First-principles data

W2CrS6O3 (space group No. 65) by DFT (PBEsol) → cell volume 553.1 Å³, number of formula units Z 2, volume per atom 23.05 Å³
C14H14Cl2N2O4 (space group No. 2) by r²SCAN+rVV10 → cell volume 717.1 Å³, number of atoms in the cell 72, volume per atom 9.960 Å³
K2PtS2 (space group No. 36) by DFT (PBEsol) → volume of the unit cell (Z = 4) 486.7 Å³, volume per atom 24.34 Å³
HgO (space group No. 216) by DFT (PBEsol) → unit cell volume 141.9 Å³, number of atoms in the cell 8
Sr2Pt2GaSn3 (space group P1) by PET-MAD-S 1.6 (machine-learned potential) → cell volume V (8 atoms) 195.7 Å³
FeCuSb2O6 (space group No. 146) by DFT (PBEsol) → unit cell volume (hexagonal axes) 395.0 Å³, number of atoms in the cell 30, volume per atom 13.17 Å³
Ni3CuN (space group Pm-3m) by SOGGA11 → unit-cell volume (Z = 1) 53.69 Å³
KCu5S3 (space group No. 51) by r²SCAN+rVV10 → volume of the unit cell (18 atoms) 308.2 Å³
Zr4TaB2 (space group Pm) by r2SCAN meta-GGA → cell volume 1307 Å³, number of atoms in the cell 77
ZrIrBi (space group No. 216) by r²SCAN+D3(BJ)+SOC → volume of the unit cell (Z = 4) 263.6 Å³, volume per atom 21.97 Å³
HfPt3S8 (space group P-3m1) by r²SCAN+D3(BJ) → cell volume 233.8 Å³, number of atoms in the cell 12
AlB2-type VB2 (space group P6/mmm) by optB88-vdW → unit cell volume (3 atoms) 23.65 Å³
Sc5W2C7 (space group No. 12) by r²SCAN+rVV10 → volume of the conventional unit cell (28 atoms) 327.0 Å³
Mo2RuCu (space group No. 99) by PET-OMat-S (machine-learned potential) → unit cell volume 57.66 Å³, number of formula units Z 1
LaYO4 (space group P1) by AM05 → volume of the unit cell (12 atoms) 167.4 Å³, volume per atom 13.95 Å³
alpha-quartz SiO2 (space group P3221) by Tersoff (force field) → conventional cell volume (9 atoms) 123.6 Å³, volume per atom 13.74 Å³